{"formula": "rhombohedral YbCrN2", "sg": "R-3m", "xc": "PET-OMat, quasi-harmonic to first order, at constant pressure (on a structure that the potential relaxed and DFT didn't)", "constant-pressure heat capacity at 300 K from a machine-learning potential [J/(mol K)]": 79.6}
{"formula": "hexagonal RbCuTe", "sg": "P63/mmc", "xc": "PET-OMAD, quasi-harmonic to first order, at constant pressure (on a structure that the potential relaxed and DFT didn't)", "constant-pressure heat capacity at 300 K from a machine-learning potential [J/(mol K)]": 74.7}